Computed values

Formula  Symmetry  Case  Method  Remark  Result  measured
CrBiSe2  R-3m  -  HSE06 hybrid DFT  -  maximum spin magnetic moment on a single atom 3.094 Bohr magnetons  -
Ba2Mg(BO3)2 (0001) surface  R-3m  outermost layer Ba, subsurface BO3  r2SCAN meta-GGA  -  E_surf 0.44 J/m^2  -
FeRh2Pd  R-3m  -  r2SCAN meta-GGA  -  cell volume per atom 13.9 Å^3/atom  -
Be2SeS  I-42d  Se vacancy  HSE06 hybrid DFT  further charges may be stable  (+1/+2) thermodynamic transition level above the valence band edge 2.02 eV; (+1/+2) thermodynamic transition level below the conduction band edge 1.68 eV; (0/+1) thermodynamic transition level above the valence band edge 2.09 eV; (0/+1) thermodynamic transition level below the conduction band edge 1.61 eV  -
Sr4Ta2O9  P63/m  H_i, in the growth that favours it most  r2SCAN with HSE06 band edges  -  formation energy at the VBM for charge state +1 -2.26 eV; formation energy at the VBM for charge state -1 5.33 eV  -
BaCuN  P42/mmc  -  r2SCAN meta-GGA  -  D(E_F) 0.15 per eV per atom  -
MgZn2O3  Imm2  -  rigid-ion Morse (force field)  -  energy relative to the P-3m1 phase 103.0 meV atom⁻¹  -
La12MgCo6  Im-3  -  r2SCAN meta-GGA  -  T_CW 178 K  -
siderite (iron(II) carbonate)  -  -  rVV10  -  spin moment of iron 3.35 Bohr magnetons  ordered moment = 5 μB (calcite type, for Fe, neutron diffraction)
Nb2Rh9Zn  P4/mmm  Nb_Zn^0, 48-atom cell  r2SCAN meta-GGA  -  DOS near E_F (about ±0.4 eV) 0.742 states/eV per atom  -
Sr2Pd4Sn3Ge  P-4m2  -  r2SCAN meta-GGA  -  cell volume per atom 22.5 Å^3/atom  -
InAlP2S8  P222  -  r2SCAN + SOC  -  spin splitting ΔE_VB 0.00 meV; energy separation of the spin-split conduction bands 3 meV  -
Sc3TaAl8  R3m  -  r2SCAN meta-GGA  -  formation energy -0.46 eV/atom  -
K3Bi3UTe8  R-3m  -  r2SCAN+rVV10  -  unsigned quadrupole coupling constant (QCC) of Bi 87.2 MHz; Bi NQR frequency ν_NQR (highest line) 13.9 MHz  -
Li4SrCu3F12  Im-3  -  r2SCAN+U  -  magnetic polarization J 0.17 T  -
InAl2P2As  I-4m2  -  r2SCAN+D4  -  cell volume per atom 22.7 Å^3/atom  -
V2I3Br3  Pm  -  r2SCAN+U+rVV10  -  electron effective mass along a direction 17° from the reciprocal axis c* 3.5 m_e; effective mass m_n* for electrons 17° away from the a axis 4.4 m_e; effective electron mass in the b direction 15 m_e  -
Cs3NbF6  P-1  -  r2SCAN meta-GGA  -  n(Cs 5p) per atom summed over filled states 5.9; normalized first moment of the occupied Cs 5p projected density of states about the VBM -10.23 eV; n(Nb 4d) per atom summed over filled states 3.0; normalized first moment of the occupied Nb 4d projected density of states about the VBM -3.25 eV; n(F 2p) per atom summed over filled states 5.7; normalized first moment of the occupied F 2p projected density of states about the VBM -6.51 eV  -
La0.5Y0.5ScO3  Pnma  random alloy  r2SCAN meta-GGA  -  ΔH_mix 12.6 meV atom⁻¹; regular-solution coefficient of the mixing energy 0.252 eV per shared site; density 5.36 g/cc; volume expansion relative to Vegard's rule 0.3 %  -
TlNpNbO6  P-31c  -  r2SCAN+U  -  oxygen electric field gradient (V_zz) -2.01 ×10²¹ V/m²; EFG asymmetry parameter η at the O site 0.95; unsigned quadrupole coupling constant (QCC) of O 1.25 MHz; O NQR frequency ν_NQR (highest line) 0.332 MHz  -
film of tetragonal MgSiAs2 (101) on orthorhombic Sb2Se3 (100)  -  -  r2SCAN+rVV10  -  interfacial work of separation 0.36 J/m^2; minimum atom–atom distance between film and substrate 2.42 angstrom; interface dipole potential 0.22 eV  -
PdPt9Ga2  P4/mmm  -  r2SCAN meta-GGA  -  Im ε_inter at ħω = 3 eV 13; Im ε_inter at ħω = 5 eV 5.9  -
fcc aluminium  -  interstitial He (He_i) diffusion  r2SCAN meta-GGA  -  3D migration barrier 0.12 eV  -
NbSeI3  C2/c  -  r2SCAN+rVV10  -  stiffness coefficient c11 31.5 GPa; stiffness coefficient c12 7.2 GPa; stiffness coefficient c13 9.2 GPa; stiffness coefficient c22 23.5 GPa; stiffness coefficient c23 13.2 GPa; stiffness coefficient c33 66.2 GPa  -